Ru2PO5 (I41/amd) by PBEsol+DMFT (remark: doubtful: the k-mesh, or the interpolation on it, may be too coarse) => electronic heat capacity coefficient γ 2.536 mJ/(mol K²)
MoVS2Te2 (R3m) by PBEsol+DMFT => electronic heat capacity coefficient γ 24.432 mJ/(mol K²)
Ru3RhPt2 (P3m1) by PBEsol+DMFT => electronic heat capacity coefficient γ 17.034 mJ/(mol K²)
beta-Cr2N by PBEsol+DMFT => electronic heat capacity coefficient γ 12.510 mJ/(mol K²)